AlTiNbO6 [Pc] by at 0 K, r²SCAN => largest clamped Pockels coefficient r 4.61 pm/V, largest clamped n³r 62.2 pm/V, largest clamped n³r over the permittivity along the field 1.40 pm/V
LiScSeS [R3m] by at 0 K, r²SCAN => largest clamped Pockels coefficient r 2.02 pm/V, clamped n³r over the permittivity along the field in the best direction 1.77 pm/V, largest clamped n³r 38.0 pm/V